First-principles data

| Crystal | Symmetry | Case | Theory | Result |
|---|---|---|---|---|
| BiMgVO5 | P2_1/c | Bi_Mg | HSE06 | transition level above valence band (+1/0) 3.86 eV; transition level below conduction band (+1/0) 0.53 eV |
| antifluorite Mg2Sn | - | V_Mg | r2SCAN with HSE06 band edges | transition level above valence band (0/-1) 0.01 eV; transition level below conduction band (0/-1) 0.18 eV; transition level above valence band (-1/-2) 0.06 eV; transition level below conduction band (-1/-2) 0.14 eV |